ordered MgSe0.75S0.25 in Pmn21, fluorine at the sulfur position by r2SCAN+rVV10 with HSE06 band edges → unpaired electrons (charge +1) 0.00, unpaired electrons (charge 0) 1, unpaired electrons (charge -1) 0.00
K5(AsO4)F2 in Amm2 by r2SCAN → electron density of states mass 0.54 m_e, effective density of conduction states at 300 K 1e+19 per cm³, distance to the next conduction band 2.02 eV, hole mass 7.9 m_e, hole density of states mass 20 m_e, effective density of valence states at 300 K 2.3e+21 per cm³
Li3Co3FeO8 in C2/m by r2SCAN+U → mean Bader charge (Li) 0.91 e, mean Bader charge (Co) 1.48 e, mean Bader charge (Fe) 1.81 e, mean Bader charge (O) -1.12 e
Sc4ZnGaAl2 in R-3m by r2SCAN → quadrupole coupling size (Ga) 1.01 MHz, highest NQR line (Ga) 0.506 MHz, field gradient Vzz (Al) 0.14 ×10²¹ V/m², field gradient's asymmetry (Al) 0.00, quadrupole coupling size (Al) 0.483 MHz, highest NQR line (Al) 0.145 MHz
PtSSe in P3m1, at 4 GPa by rVV10 (remark: without LO-TO splitting) → highest zone-center phonon 311 cm⁻¹
SrLaAgSeS2 in Cmcm by HSE06 → calculated band gap 2.61 eV
KMoO2 in R-3m by HSE06 → volume 13.4 Å³ per atom
ordered In0.5Al0.5N in R-3m, +2.4% biaxial strain in the (0001) plane by PET-OMAD-S+D3(BJ) (machine-learned potential) → energy relative to the unstrained cell 19.40 meV/atom, mean in-plane stress, positive in tension 11.71 GPa
Cd3Hg2Zn2Te7 in R3m by PET-OMat-S (machine-learned potential) → lowest optical phonon at the zone centre (negative if imaginary) 15.66 cm⁻¹, mean lattice thermal conductivity at 300 K 1.500 W/(m K), lattice thermal conductivity across the c axis at 300 K 1.548 W/(m K), lattice thermal conductivity along the c axis at 300 K 1.404 W/(m K), mean lattice thermal conductivity at 300 K with a single isotope of each element 1.511 W/(m K)
amorphous (Nb2O5)0.333(TiO2)0.667 by r2SCAN+rVV10 (remark: a learned potential made the glass; this method failed its lab check; its conductivities tend to be low) → Allen-Feldman thermal conductivity (100 K) 0.462 W/(m K), Allen-Feldman thermal conductivity (150 K) 0.654 W/(m K), Allen-Feldman thermal conductivity (200 K) 0.791 W/(m K), Allen-Feldman thermal conductivity (250 K) 0.890 W/(m K), Allen-Feldman thermal conductivity (400 K) 1.06 W/(m K), Allen-Feldman thermal conductivity (500 K) 1.11 W/(m K)
TiMnGa4 in P4/mmm by r2SCAN → density of states within about 0.4 eV of the Fermi level 0.277 states/eV per atom
BaAg2MnV2O8 in P-3 by r2SCAN+U → field gradient Vzz (Mn) -1.37 ×10²¹ V/m², field gradient's asymmetry (Mn) 0.00, quadrupole coupling size (Mn) 11.0 MHz, highest NQR line (Mn) 3.29 MHz, field gradient Vzz (V) 0.186 ×10²¹ V/m², field gradient's asymmetry (V) 0.00
Tb3WO6(BO3) in P63, (11-20) surface, ending in Tb over TbO2 by r2SCAN (remark: 4f levels left out) → filled surface states above valence top 0.17 eV, tensile surface stress averaged over directions -0.1 N/m
MnIn2SbO8 in Cmmm by HSE06 → calculated band gap 0.25 eV
LuSeBr in Pmmn by r2SCAN+rVV10 → field gradient Vzz (Br) -10.8 ×10²¹ V/m², field gradient's asymmetry (Br) 0.35, quadrupole coupling size (Br) 80.4 MHz, highest NQR line (Br) 41.0 MHz
Zr3Co2Si4 in C2/m by r2SCAN → volume 15.3 Å³ per atom
CaCoO3 in P-1 by r2SCAN+U → bulk modulus 82 GPa
LiCa2InGe2 in Pnma, (101)-oriented surface, outermost layer Li, subsurface LiGe, from the bulk band edges by r2SCAN → surface ionization energy 3.16 eV
Ba2BiMgO6 in Fm-3m by r2SCAN → interband ε2 (3 eV) 0.96, interband ε2 (5 eV) 0.46
Sr2InNbO6 in P21/c by r2SCAN → mean Bader charge (Sr) 1.63 e, mean Bader charge (In) 1.98 e, mean Bader charge (Nb) 2.86 e, mean Bader charge (O) -1.35 e
HfSnO4 in I41/a by r2SCAN → electrons per atom (filled shells, O 2p) 5.0, band centre from the valence band top (filled shells, O 2p) -2.16 eV
Au7Ni2 in P-31m by LDA (VWN) → calculated band gap 0.00 eV
GeZr2S3Se3 in P3m1 by rVV10 → calculated band gap 0.00 eV
TiNb2Si2C5 in P3m1 by r2SCAN+D3(BJ)-ATM → density of states within about 0.2 eV of the Fermi level 0.357 states/eV per atom
In in place of Ge at the interface of NiGe(001) on Ge(001), 1.03×10¹⁴ per cm² by r2SCAN (remark: the contact is strongly strained; an idealized interface; this method failed its lab check) → energy relative to the main interface site (in place of Ge, in the interior of NiGe) 0.54 eV
PbSc2SnO6 in R3 by MACE-MPA-0+D3(BJ) (machine-learned potential) → bulk modulus 146 GPa
RbTl4AgO2S in P4/mmm by MACE-MPA-0 (machine-learned potential) → volume 30.1 Å³ per atom
Lu3BC3 in Cmcm by r2SCAN with spin–orbit coupling (remark: The undoped crystal's own electrons and holes change the coefficient by 10 μV/K or more up to 10²¹ per cm³ at 300 K, up to 10²¹ at 600 K and up to 10²¹ at 900 K, and the second set's often at heavier doping and lower temperature too. Those values, of which some even have their sign reversed, hang on the overlap, and on giving electrons and holes the same relaxation time. r2SCAN can close a real gap) → undoped Seebeck coefficient (a, 300 K) 10 μV/K, undoped Seebeck coefficient (a, 600 K) 22 μV/K, undoped Seebeck coefficient (a, 900 K) 33 μV/K, undoped Seebeck coefficient (b, 600 K) 17 μV/K, undoped Seebeck coefficient (b, 900 K) 23 μV/K
ZrWCrC in P-6m2 by TPSS (remark: doubtful: it includes the strain energy of another functional's geometry) → formation energy 0.04 eV per atom
Zr2Nb3W in R-3m by r2SCAN → mean Bader basin volume (Zr) 16.4 Å³, mean Bader basin volume (Nb) 20.0 Å³, mean Bader basin volume (W) 25.3 Å³
KNaMnO2 in Cccm by r2SCAN with spin–orbit coupling → magnetic anisotropy constant 0.017 MJ/m³, magnetic anisotropy energy 0.0080 meV per magnetic atom
In2B4As3Sb3 in P3m1 by r2SCAN → lowest optical phonon at the zone centre (negative if imaginary) 31.08 cm⁻¹